non-crystalline SiO2-Ta2O5-Sc2O3 (molar ratio 80.2:15.6:4.2) / HSE06 hybrid DFT (remark: a learned potential made the glass) / calculated gap with tail states 5.073 eV
amorphous Si90Al10 oxynitride with 35% N / HSE06 hybrid DFT (remark: a learned potential made the glass) / calculated gap with tail states 4.566 eV
amorphous Si88La12 oxynitride with 22% N / HSE06 hybrid DFT (remark: a learned potential made the glass) / calculated gap with tail states 4.681 eV
amorphous Si64Al28Ti8 oxynitride with 12% N / HSE06 hybrid DFT (remark: a learned potential made the glass) / calculated gap with tail states 3.583 eV